Computed values

* RbHoS2(10-14)/InBO3(10-11) heterostructure: r²SCAN+rVV10 with HSE06 band edges (remark: 4f levels left out) valence offset (film less substrate) 2.26 eV, conduction offset (film less substrate) 0.651 eV
* Pm-3m Sr3BiN(110) on P3221 SiO2(10-10): r²SCAN+rVV10 with HSE06 band edges valence offset (film less substrate) 5.79 eV, conduction offset (film less substrate) -1.35 eV
* I4/mmm Sr2ZnN2(001) on P31c Si3N4(10-10): r²SCAN+rVV10 with HSE06 band edges valence offset (film less substrate) 2.48 eV, conduction offset (film less substrate) -2.04 eV
* R-3m BaNiF6(11-20) on P63/mmc MoSe2(0001): r²SCAN+rVV10 with HSE06 band edges valence offset (film less substrate) -3.40 eV, conduction offset (film less substrate) -0.823 eV
* YF3(010)/SiC2N4(100) heterostructure: r²SCAN+rVV10 with HSE06 band edges valence offset (film less substrate) -3.90 eV, conduction offset (film less substrate) 0.85 eV
* BeTe(100)/Cu3VSe4(100) heterostructure, lattice match 2: r²SCAN+rVV10 with HSE06 band edges valence offset (film less substrate) 1.26 eV, conduction offset (film less substrate) 1.94 eV
* ZnAl2Se4(100)/SrTiO3(100) heterostructure: r²SCAN+rVV10 with HSE06 band edges valence offset (film less substrate) -2.22 eV, conduction offset (film less substrate) -2.32 eV
* LiH(100)/AlInAs2(112) [zincblende (110)] heterostructure: r²SCAN+rVV10 with HSE06 band edges valence offset (film less substrate) -1.91 eV, conduction offset (film less substrate) 0.659 eV